First-principles data

At the r2SCAN level, tetragonal La$_{2}$SF$_{4}$ in #136 shows a wavenumber ν̃ of the most intense IR line of 197 1/cm, an intensity of the strongest infrared line of 707 km/mol, a total infrared absorption intensity of 2737 km/mol and an ω$_{LO}$,max of 403 1/cm. At the r2SCAN level, TaNi2Ir in P4/mmm shows an ω$_{p}$ of 2.78 eV, a square root of the mean-square Fermi velocity of 4.44 ×10⁵ m/s, a bulk resistivity × electron mean free path of 32.6 ×10⁻¹⁶ Ω m², a min. plasma freq. of 2.75 eV, a maximum plasma frequency of 2.79 eV and a product of resistivity and electron mean free path along the most favourable axis of 31.7 ×10⁻¹⁶ Ω m². At the r2SCAN level, tetragonal YAu$_{4}$Al$_{8}$Si in #139 shows an ω$_{p}$ of 4.34 eV, a square root of the mean-square Fermi velocity of 7.55 ×10⁵ m/s, a bulk resistivity × electron mean free path of 21.1 ×10⁻¹⁶ Ω m², a min. plasma freq. of 3.55 eV, a maximum plasma frequency of 4.68 eV and a product of resistivity and electron mean free path along the most favourable axis of 18.4 ×10⁻¹⁶ Ω m². At the r²SCAN+rVV10 level, Pm-3m YZn(111) on P-6m2 TaN(11-20) shows an ideal work of separation of 3.58 J/m², a minimum atom–atom distance between film and substrate of 2.28 Å and a contact potential difference (CPD) of -2.12 eV. At the r2SCAN level, Ti4Ge3Si in P21/m shows an electron-phonon resistivity at 300 K of 31.0 μΩ-cm. At the r²SCAN+D4 level, monoclinic GaIrTe$_{4}$ in #10 shows an exfoliation energy (E$_{exf}$) of 35.3 meV/Å² and an exfoliation energy per unit area without the van der Waals term of 19.4 meV/Å². At the r2SCAN level, orthorhombic Cu$_{2}$AlF$_{6}$ in #58 shows a ΔE$_{hull}$ of 90 meV per atom, an atomisation energy per atom of 4.40 eV atom⁻¹ and a mass density of 4.05 g/cm³. According to r2SCAN, monoclinic SrCaN$_{4}$ in #5 has a F$_{vib}$(50 K) of 68 meV per atom, a F$_{vib}$(100 K) of 66 meV per atom, a F$_{vib}$(200 K) of 55 meV per atom, a F$_{vib}$(298 K) of 36 meV per atom, a F$_{vib}$(600 K) of -61 meV per atom and a F$_{vib}$(1000 K) of -244 meV per atom.